[r²SCAN] theta-CuGa2: elastic constant C11 = 129 GPa, elastic constant C12 = 76.2 GPa, elastic constant C13 = 62.8 GPa, elastic constant C33 = 210 GPa, elastic constant C44 = 51.4 GPa, elastic constant C66 = 58.4 GPa
[r2SCAN+rVV10] C5H6N4O [#4]: elastic constant C44 = 13.5 GPa, elastic constant C55 = 7.1 GPa, elastic constant C66 = 6.8 GPa, elastic constant C15 = 0.9 GPa, elastic constant C25 = 1.6 GPa, elastic constant C35 = 0.1 GPa
[r2SCAN+U] SrCo(CO3)2 [#2]: elastic constant C44 = 32.0 GPa, elastic constant C55 = 31.5 GPa, elastic constant C66 = 51.3 GPa, elastic constant C14 = -19.2 GPa, elastic constant C15 = 14.3 GPa, elastic constant C16 = 1.5 GPa
[r²SCAN] ScPd4Au [Cmmm]: elastic constant C44 = 78.6 GPa, elastic constant C55 = 77.3 GPa, elastic constant C66 = 85.9 GPa
[r²SCAN] Y2PdPtGa4 [#38]: elastic constant C44 = 47.6 GPa, elastic constant C55 = 65.1 GPa, elastic constant C66 = 86.1 GPa
[r2SCAN+rVV10] Cu(C4H4N2)(SCN) [#4]: elastic constant C44 = 10.7 GPa, elastic constant C55 = 7.5 GPa, elastic constant C66 = 5.5 GPa, elastic constant C15 = -1.5 GPa, elastic constant C25 = 0.7 GPa, elastic constant C35 = -8.0 GPa
[r²SCAN] Y3Zn4Sn2 [C2/m]: elastic constant C11 = 125 GPa, elastic constant C12 = 52.3 GPa, elastic constant C13 = 26.4 GPa, elastic constant C22 = 153 GPa, elastic constant C23 = 45.2 GPa, elastic constant C33 = 149 GPa
[r²SCAN] RuRh6Pd [#123]: elastic constant C11 = 431 GPa, elastic constant C12 = 201 GPa, elastic constant C13 = 195 GPa, elastic constant C33 = 426 GPa, elastic constant C44 = 179 GPa, elastic constant C66 = 203 GPa
[r²SCAN] CaYCo4P4 [#123]: elastic constant C11 = 294 GPa, elastic constant C12 = 56.2 GPa, elastic constant C13 = 75.3 GPa, elastic constant C33 = 188 GPa, elastic constant C44 = 115 GPa, elastic constant C66 = 101 GPa
[r2SCAN+rVV10] Mg3Si4O10(O2) [#9]: elastic constant C44 = 16.3 GPa, elastic constant C55 = 3.5 GPa, elastic constant C66 = 81.3 GPa, elastic constant C15 = -7.8 GPa, elastic constant C25 = -6.1 GPa, elastic constant C35 = -0.8 GPa
[r²SCAN] CaHfAs2 [#166]: elastic constant C11 = 151 GPa, elastic constant C12 = 37.3 GPa, elastic constant C13 = 48.7 GPa, elastic constant C33 = 136 GPa, elastic constant C44 = 64.8 GPa, elastic constant C14 = 19.5 GPa
[r2SCAN+U+rVV10] TlFe2Br8 [#12]: elastic constant C44 = 3.7 GPa, elastic constant C55 = 4.4 GPa, elastic constant C66 = 5.1 GPa, elastic constant C15 = -3.6 GPa, elastic constant C25 = 0.1 GPa, elastic constant C35 = 2.0 GPa